Computed values

WS2 monolayer/Ta (100) was studied in r2SCAN+rVV10 (remark: the sheet didn't stay whole), where its unrelaxed work of separation equals 2.43 J/m², its spacing equals 2.19 Å, its work function of the contact equals 3.92 eV and its change of vacuum level on adding the sheet equals 0.568 eV.
orthorhombic intermetallic FeCo3 (No. 71) was studied in r²SCAN, where its permittivity at 633 nm (ε1) equals -1.1 and its permittivity at 633 nm (ε2) equals 14.
monoclinic francium rhenium nitride Fr4ReN3 (No. 15) was studied in r2SCAN+rVV10, where its energy above hull equals 0.0 meV/atom, its density equals 7.62 g/cm³ and its formation energy with spin-orbit coupling equals -0.317 eV/atom.
orthorhombic iron antimonide FeSb4 (No. 20) was studied in r²SCAN, where its electrons per atom (filled shells, Fe 3d) equals 7.2, its band centre from the valence band top (filled shells, Fe 3d) equals -1.16 eV, its electrons per atom (filled shells, Sb 5s) equals 1.7, its band centre from the valence band top (filled shells, Sb 5s) equals -9.35 eV, its electrons per atom (filled shells, Sb 5p) equals 3.3 and its band centre from the valence band top (filled shells, Sb 5p) equals -3.22 eV.
Within r2SCAN+rVV10, wolframite-type MgWO4 (P2/c) is found to have a shear modulus of 71 GPa and a Young's modulus of 184 GPa.
Au2CuIn (Pmmn) was studied in HSE06, where its calculated band gap equals 0.00 eV.
tetragonal intermetallic Hf3CrPt12 (No. 123) was studied in r²SCAN, where its resistivity times mean free path along worst axis equals 35.4 ×10⁻¹⁶ Ω m² and its spin polarisation of current equals 1 %.
C18H4Cl4As4S4 (P-1) was studied in r2SCAN+D3(BJ), where its lowest optical phonon at the zone centre (negative if imaginary) equals 29.68 cm⁻¹.
Substitutional Bi on the Ru site (Bi_Ru) in pyrite-type ruthenia (12.5% Bi doping) was studied in r²SCAN, where its lattice constant a equals 4.934 Å, its mean distance from the doped site to its 6 nearest neighbours equals 2.238 Å and its change in volume per atom equals 5.994 %.
Within HSE06 with spin–orbit coupling, trigonal zinc indium sulfide Zn3In2S6 (No. 156) is found to have a undoped conductivity over relaxation time (600 K) of 0.0028 ×10¹⁸ per Ω m s and a undoped conductivity over relaxation time (900 K) of 0.050 ×10¹⁸ per Ω m s.
YZr2Rh (P4mm) was studied in HSE06 (remark: doubtful: it relaxed to a cell whose proportions differ from the given one's by over 8%), where its density of states within about 0.2 eV of the Fermi level equals 0.496 states/eV per atom and its mean Fermi velocity equals 3.317 10⁵ m/s.
Within r2SCAN+rVV10, rhombohedral silver tin selenide Ag4Sn3Se8 (No. 166) is found to have a bulk modulus of 61 GPa.